Computed values

* orthorhombic InAs₃O₉ (Pna2₁, orthorhombic): DFT-r2SCAN STH binding energy 1.01 eV, ε_STH − ε_VBM 2.39 eV
* tetragonal Sr₂ZnN₂ (I4/mmm, tetragonal): DFT-r2SCAN (remark: no self-trapped carrier was found) STH binding energy 0.00 eV
* tetragonal Rb₂MgSnO₄ (I4̄, tetragonal): DFT-r2SCAN STH binding energy 0.70 eV, ε_STH − ε_VBM 1.84 eV